Au₂BiTe (R-3m) by r2SCAN+rVV10 -> reflectance (450 nm) 73 %, reflectance (550 nm) 73 %, reflectance (633 nm) 75 %, reflectance (650 nm) 76 %
ordered ZnIn₁.₅Ga₃.₅ (P2/m) by DFT (r2SCAN) -> reflectance (450 nm) 84 %, reflectance (550 nm) 84 %, reflectance (633 nm) 83 %, reflectance (650 nm) 83 %
Mg₅Pd₂Ga₅ (C2/m) by DFT (r2SCAN) -> reflectance (450 nm) 70 %, reflectance (550 nm) 68 %, reflectance (633 nm) 69 %, reflectance (650 nm) 70 %
Er5Ni2Te2 (Cmcm) by DFT (r2SCAN) -> reflectance (450 nm) 37 %, reflectance (550 nm) 41 %, reflectance (633 nm) 41 %, reflectance (650 nm) 43 %
Ca2Pt2Sn3 (C2/m) by DFT (r2SCAN) -> reflectance (450 nm) 53 %, reflectance (550 nm) 53 %, reflectance (633 nm) 57 %, reflectance (650 nm) 57 %
Sc₃Ru₂Pd (P4/mmm) by DFT (r2SCAN) -> reflectance (450 nm) 41 %, reflectance (550 nm) 41 %, reflectance (633 nm) 52 %, reflectance (650 nm) 54 %
Ti₂Rh₃Sn (P-3m1) by DFT (r2SCAN) -> reflectance (450 nm) 48 %, reflectance (550 nm) 45 %, reflectance (633 nm) 47 %, reflectance (650 nm) 47 %
Ca₂LaCu₆ (P6/mmm) by DFT (r2SCAN) -> reflectance (450 nm) 49 %, reflectance (550 nm) 53 %, reflectance (633 nm) 66 %, reflectance (650 nm) 68 %
Sr5ZnGa4 (P4/mmm) by DFT (r2SCAN) -> reflectance (450 nm) 62 %, reflectance (550 nm) 60 %, reflectance (633 nm) 65 %, reflectance (650 nm) 66 %
Pd₅Pt₆Sb (Immm) by DFT (r2SCAN) -> reflectance (450 nm) 62 %, reflectance (550 nm) 67 %, reflectance (633 nm) 71 %, reflectance (650 nm) 71 %
Sr₃Pd₆PtB₂ (R-3m) by DFT (r2SCAN) -> reflectance (450 nm) 49 %, reflectance (550 nm) 51 %, reflectance (633 nm) 54 %, reflectance (650 nm) 54 %
SrPdAl (Pnma) by DFT (r2SCAN) -> reflectance (450 nm) 58 %, reflectance (550 nm) 58 %, reflectance (633 nm) 56 %, reflectance (650 nm) 56 %
Sr₃NiFe₂O₉ (P-3m1) by r2SCAN+U -> reflectance (450 nm) 40 %, reflectance (550 nm) 23 %, reflectance (633 nm) 21 %, reflectance (650 nm) 21 %
SrCaGa₂Sn₂ (P6₃/mmc) by DFT (r2SCAN) -> reflectance (450 nm) 56 %, reflectance (550 nm) 57 %, reflectance (633 nm) 58 %, reflectance (650 nm) 58 %
Ta2Nb5Sn (I4/mmm) by DFT (r2SCAN) -> reflectance (450 nm) 50 %, reflectance (550 nm) 53 %, reflectance (633 nm) 63 %, reflectance (650 nm) 64 %
BaAuP (P6₃/mmc) by r2SCAN+rVV10 -> reflectance (450 nm) 36 %, reflectance (550 nm) 45 %, reflectance (633 nm) 39 %, reflectance (650 nm) 39 %